DFT results

formula & theory & remark & result \\
\hline
rhombohedral KSmS₂(101̄4)/monoclinic SrBi₂O₄(100) & r²SCAN+rVV10 & - & work of separation per unit area 0.38 J m⁻²; shortest interatomic distance across the interface 2.40 Å; interfacial dipole energy 0.49 eV \\
cubic AlP(110)/cubic InSb(110) & r²SCAN+rVV10 & - & work of separation per unit area 0.87 J m⁻²; shortest interatomic distance across the interface 2.52 Å; interfacial dipole energy 0.57 eV \\
rhombohedral NaErS₂(101̄1)/hexagonal MoTe₂(0001), fit 2 & r²SCAN+rVV10 & - & work of separation per unit area 0.283 J m⁻²; shortest interatomic distance across the interface 3.19 Å; interfacial dipole energy -0.284 eV \\
W(110) on LaGaO3(120) (orthorhombic perovskite structure) & r²SCAN+rVV10 & the interface didn't stay intact; this method failed a lab check: a work of adhesion's change between two substrates & interface separation energy 2.16 J m⁻²; work of adhesion (capped at twice the metal surface energy) 2.16 J m⁻²; contact angle θ 117 ° \\
CsCl-type NdCd(110)/monoclinic Nb₂Se(100) & r²SCAN+rVV10 & - & work of separation per unit area 1.92 J m⁻²; shortest interatomic distance across the interface 2.93 Å; work function difference (NdCd minus Nb₂Se) -0.45 eV \\
hexagonal Ti(101̄1)/tetragonal Cu₂ZnSiTe₄(103) & r²SCAN+rVV10 & this method failed a lab check: work of separation & work of separation per unit area 2.65 J m⁻² \\
Ag(111)/BeAl₂O₄(100) (olivine structure) interface & r²SCAN+rVV10 & this method failed a lab check: a work of adhesion's change between two substrates & interface separation energy 1.14 J m⁻²; work of adhesion (capped at twice the metal surface energy) 1.14 J m⁻²; contact angle θ 94.5 ° \\
R-3m PdCoO2(01-12) on I4/mcm Fe2B(101) & r²SCAN+rVV10 & - & work of separation per unit area 2.63 J m⁻²; shortest interatomic distance across the interface 1.47 Å; work function difference (PdCoO₂ minus Fe₂B) 0.824 eV \\
TiAl(101)/CoSi₂(111) (fluorite structure) interface & r²SCAN+rVV10 & this method failed its lab check & interface separation energy 3.37 J m⁻²; work of adhesion (capped at twice the metal surface energy) 3.37 J m⁻²; contact angle θ 50 ° \\
R-3m RbNdS2(10-11) on Pnma Sb2Se3(101) & r²SCAN+rVV10 & - & work of separation per unit area 0.470 J m⁻²; shortest interatomic distance across the interface 2.45 Å; interfacial dipole energy -1.67 eV \\
tetragonal CaMoO₄(001)/cubic CaO(100) & r²SCAN+rVV10 & - & work of separation per unit area 0.511 J m⁻²; shortest interatomic distance across the interface 2.31 Å; interfacial dipole energy 1.06 eV \\
1T-PtTe₂(0001)/hexagonal GaN(101̄0) & r²SCAN+rVV10 & this method failed a lab check: work of separation & work of separation per unit area 0.572 J m⁻² \\